* Au8Ag2InGa (space group P2/m): DFT (PBEsol) unit cell volume 205.5 Å³, number of formula units Z 1
* TlLaO2 (space group P-3m1): r²SCAN+rVV10 unit cell volume 152.9 Å³, number of formula units Z 2
* B2 IrAl: r2SCAN meta-GGA unit cell volume (2 atoms) 26.80 Å³, volume per atom 13.40 Å³
* Au5Ag6Cu (space group Immm): r2SCAN meta-GGA unit cell volume (24 atoms) 406.2 Å³, volume per atom 16.93 Å³